## CoAgSn₆ (R3̄)
PBEsol+DMFT results
calculated band-gap energy: 0.0 eV

## BiAlO₃ (P2₁/c)
r2SCAN meta-GGA results
mean atomic volume: 14 Å3/atom